Simulation summary

Within r2SCAN, Sr2Mg4Ge3Si (P-4m2) is found to have an unscreened free-electron (Drude) plasma energy of 4.44 eV, a smallest principal Drude plasma energy ħω_p of 0.70 eV, a lowest plasmon energy ħω_pl of 1.68 eV, a width of the transparency window above the plasmon of 0.00 eV, a solar energy absorption of an opaque layer of 49 % and a daylight transmittance of a 10 nm film of 31 %.

Y2IrAgC (P4/mmm) was studied in r2SCAN, where its unscreened free-electron (Drude) plasma energy equals 3.93 eV, its smallest principal Drude plasma energy ħω_p equals 3.81 eV, its solar energy absorption of an opaque layer equals 51 %, its daylight transmittance of a 10 nm film equals 35 % and its width of the hyperbolic frequency range equals 0.00 eV.

Ti2NiSb (P2_1/m) was studied in r2SCAN, where its unscreened free-electron (Drude) plasma energy equals 2.51 eV, its smallest principal Drude plasma energy ħω_p equals 1.97 eV, its lowest plasmon energy ħω_pl equals 16.73 eV, its solar energy absorption of an opaque layer equals 47 %, its daylight transmittance of a 10 nm film equals 23 % and its width of the hyperbolic frequency range equals 0.00 eV.

Within r2SCAN, Ta5W3 (P4/mmm) is found to have an unscreened free-electron (Drude) plasma energy of 6.90 eV, a smallest principal Drude plasma energy ħω_p of 5.59 eV, a lowest plasmon energy ħω_pl of 23.92 eV, a solar energy absorption of an opaque layer of 37 %, a daylight transmittance of a 10 nm film of 22 % and a width of the hyperbolic frequency range of 0.00 eV.

Within r2SCAN+rVV10, AuSn3Te4 (R3m) is found to have an unscreened free-electron (Drude) plasma energy of 2.26 eV, a smallest principal Drude plasma energy ħω_p of 1.85 eV, a lowest plasmon energy ħω_pl of 14.33 eV, a solar energy absorption of an opaque layer of 44 %, a daylight transmittance of a 10 nm film of 13 % and a width of the hyperbolic frequency range of 0.00 eV.

SrCu2Ag3 (P6/mmm) was studied in r2SCAN, where its unscreened free-electron (Drude) plasma energy equals 6.26 eV, its smallest principal Drude plasma energy ħω_p equals 5.24 eV, its quasi-static Q_LSPR (−ε1/ε2) at 633 nm equals 2.1, its solar energy absorption of an opaque layer equals 25 %, its daylight transmittance of a 10 nm film equals 51 % and its width of the hyperbolic frequency range equals 0.00 eV.

Within r2SCAN, Ti2C (P-3m1) is found to have an unscreened free-electron (Drude) plasma energy of 3.51 eV, a smallest principal Drude plasma energy ħω_p of 2.69 eV, a lowest plasmon energy ħω_pl of 16.49 eV, a solar energy absorption of an opaque layer of 52 %, a daylight transmittance of a 10 nm film of 38 % and a width of the hyperbolic frequency range of 0.00 eV.

Within r2SCAN, LaScZn2Ga2 (P-3m1) is found to have an unscreened free-electron (Drude) plasma energy of 3.71 eV, a smallest principal Drude plasma energy ħω_p of 2.18 eV, a lowest plasmon energy ħω_pl of 13.39 eV, a solar energy absorption of an opaque layer of 47 %, a daylight transmittance of a 10 nm film of 25 % and a width of the hyperbolic frequency range of 0.00 eV.

Within r2SCAN, HfZr2Zn6 (P6/mmm) is found to have an unscreened free-electron (Drude) plasma energy of 4.44 eV, a smallest principal Drude plasma energy ħω_p of 4.25 eV, a lowest plasmon energy ħω_pl of 15.49 eV, a quasi-static Q_LSPR (−ε1/ε2) at 633 nm of 0.03, a solar energy absorption of an opaque layer of 48 % and a daylight transmittance of a 10 nm film of 33 %.

Ba2NiRhBi4 (Amm2) was studied in r2SCAN+rVV10, where its unscreened free-electron (Drude) plasma energy equals 3.03 eV, its smallest principal Drude plasma energy ħω_p equals 2.27 eV, its lowest plasmon energy ħω_pl equals 11.43 eV, its quasi-static Q_LSPR (−ε1/ε2) at 633 nm equals 0.09, its solar energy absorption of an opaque layer equals 47 % and its daylight transmittance of a 10 nm film equals 35 %.

Within r2SCAN, Rh4Zn3Sn (R-3m) is found to have an unscreened free-electron (Drude) plasma energy of 5.45 eV, a smallest principal Drude plasma energy ħω_p of 5.33 eV, a lowest plasmon energy ħω_pl of 15.27 eV, a solar energy absorption of an opaque layer of 43 %, a daylight transmittance of a 10 nm film of 25 % and a width of the hyperbolic frequency range of 0.00 eV.

Within r2SCAN, Ti2RhIr5 (Pbam) is found to have an unscreened free-electron (Drude) plasma energy of 5.49 eV, a smallest principal Drude plasma energy ħω_p of 5.30 eV, a solar energy absorption of an opaque layer of 36 %, a daylight transmittance of a 10 nm film of 9 %, a width of the hyperbolic frequency range of 0.00 eV and an average imaginary part of the interband relative permittivity (800–2500 nm) of 35.